monoclinic MgFeV₂O₇ [Cc] was studied in r²SCAN+U, where its crystallographic density Dx equals 3.29 g cm⁻³ and its energy above the convex hull of competing phases equals 16 meV per atom.
Within r2SCAN meta-GGA, cubic ordered Ga₀.₂₅Al₀.₇₅As [P-43m] is found to have a temperature coefficient of the band gap at 300 K of -0.36 meV/K, a zero-point renormalization of the band gap of -75 meV, an Eg(300 K) − Eg(static lattice) of -145 meV, a change in band gap from 0 to 300 K of -70 meV and an average high-frequency dielectric constant ε∞ of 9.00.
SrCa2Au3 [Cmmm] was studied in r2SCAN meta-GGA, where its unscreened free-carrier plasma energy ħω_p equals 6.02 eV, its lowest bare plasma energy over all polarisations equals 5.91 eV, its ħω of the lowest plasmon equals 10.71 eV, its Q_LSP (−ε′/ε″) at 633 nm equals 1.2, its absorptance averaged over the solar spectrum in the opaque limit equals 33 % and its light transmittance τv of a 10 nm layer equals 63 %.
Fm-3m DyH2(110) on P63mc GaN(11-20), fit 3 was studied in r²SCAN+rVV10 with HSE06 band edges (remark: this method failed a lab check: a barrier's change between two metals on one substrate; 4f levels left out), where its electron injection barrier equals 0.752 eV and its hole injection barrier equals 2.45 eV.
hexagonal NaTaS₂ [P-6m2] was studied in r2SCAN meta-GGA, where its magnetic moment equals 0.00 μB per atom.
Within r²SCAN with HSE06 band edges, Sr-site La in tetragonal SrTiO₃ (remark: further charges may be stable; By its imaginary polar vibration the perfect crystal would distort at 0 K, and these numbers are for the undistorted form) is found to have a donor level (+/0) above Ev of 3.38 eV and a donor level (+/0) below Ec of 0.00 eV.
A neutral Sn self-interstitial in cubic Cs₂SnHgBr₆ [Fm-3m] (40-atom host supercell, chemical potentials taken from the elemental phases) was studied in MS1 (remark: doubtful: it includes the strain energy of another functional's geometry), where its defect formation enthalpy ΔHf equals 1.80 eV.
Within r2SCAN meta-GGA, orthorhombic Ca₂AuGe₃ [Fmmm] is found to have a resistivity × MFP, worst axis of 104 ×10⁻¹⁶ Ω m².
Within r²SCAN+U, triclinic Na₂FeGeF₆ [P1] is found to have a CB effective mass me* at 21° from the a* direction of 1.0 m_0, an effective mass of electrons (14° from the normal to the a–c plane) of 1.2 m_0 and an electron effective mass along a direction 15° from [001] of 1.5 m_0.
Within AM05, orthorhombic Ti₅In [Cmmm] is found to have a density of states within about 0.2 eV of the Fermi energy of 1.382 states/eV per atom.
cubic HoBe₁₃ [Fm-3c] was studied in r2SCAN meta-GGA, where its C11 equals 311 GPa, its C12 equals 17.0 GPa and its C44 equals 125 GPa.
BiCm3O3 [C2/m] was studied in r²SCAN shifted to the HSE06 gap, where its direct absorption coefficient at 589 nm equals 23 per μm and its theoretical maximum power conversion efficiency of a 0.5 μm thick solar cell from direct absorption equals 13.2 %.
Within HSE06 hybrid DFT, I-AuBr is found to have a computed minimum direct energy gap of 2.45 eV, a computed Eg^SOC of 2.13 eV and a computed direct gap Eg,dir with spin-orbit coupling included of 2.13 eV.
the YOF(0001) (rhombohedral oxyfluoride type)–Na(110) interface was studied in r²SCAN+rVV10 (remark: this method failed a lab check: a work of adhesion's change between two substrates), where its work of separation (WoS) equals 0.320 J/m2, its adhesion energy Wad (capped at twice the metal's surface energy) equals 0.316 J/m2 and its contact angle equals 78.3 °.
Within r2SCAN meta-GGA, cubic Ca₃Ir₄Ge₄ [I-43m] is found to have an average net Bader charge per Ca atom of 1.43 e, an average net Bader charge per Ir atom of -1.16 e and an average net Bader charge per Ge atom of 0.09 e.
tetragonal MgRh₂Bi [P4/mmm] was studied in r2SCAN meta-GGA, where its absorptive part of the interband relative permittivity at 0.5 eV equals 28, its absorptive part of the interband relative permittivity at 0.75 eV equals 29, its absorptive part of the interband relative permittivity at 1 eV equals 19, its absorptive part of the interband relative permittivity at 1.25 eV equals 19, its absorptive part of the interband relative permittivity at 1.5 eV equals 17 and its absorptive part of the interband relative permittivity at 2 eV equals 20.